{"compound": "CsCl-type YAu", "method": "PBE", "cell volume V [Å³]": 46.78, "number of formula units Z": 1}
{"compound": "RbPd2Se3 (rubidium palladium selenide)", "space_group": "P-3m1", "method": "r2SCAN", "cell volume V [Å³]": 326.9, "number of formula units Z": 2}
{"compound": "intermetallic Sr3Bi2", "space_group": "P-3m1", "method": "PBEsol", "cell volume V (Z = 1) [Å³]": 196.1}
{"compound": "RuNi3", "space_group": "I4/mmm", "method": "r2SCAN+rVV10", "cell volume V (8 atoms) [Å³]": 88.82}
{"compound": "intermetallic Tb5Ni2Bi", "space_group": "I4/mcm", "method": "r2SCAN", "cell volume V (32 atoms) [Å³]": 796.8, "volume per atom [Å³]": 24.90}
{"compound": "SmCu2Ge2", "space_group": "I4/mmm", "method": "rMS-RPBEl", "remark": "not the ground state", "cell volume V [Å³]": 174.9, "number of atoms in the cell": 10}
{"compound": "Tm2GaSi3 (thulium gallium silicide)", "space_group": "Imm2", "method": "r2SCAN", "cell volume V [Å³]": 225.1, "number of atoms in the cell": 12}
{"compound": "Be4 Cd1 S2 Se3", "space_group": "Imm2", "method": "PBEsol", "cell volume V [Å³]": 352.3, "number of atoms in the cell": 20}
{"compound": "Li3NbO4 (lithium niobium oxide)", "space_group": "I4/mmm", "method": "HSE06", "cell volume V [Å³]": 142.1, "number of formula units Z": 2}
{"compound": "YbBr2", "space_group": "Pbca", "method": "r2SCAN+rVV10", "cell volume V [Å³]": 686.2, "number of atoms in the cell": 24, "volume per atom [Å³]": 28.59}
{"compound": "InBi", "space_group": "P42/mnm", "method": "PBEsol", "cell volume V [Å³]": 321.1, "number of formula units Z": 4}
{"compound": "O2 Ru2 S4 Sr1", "space_group": "C2", "method": "r2SCAN", "cell volume V [Å³]": 340.7, "number of formula units Z": 2, "volume per atom [Å³]": 18.93}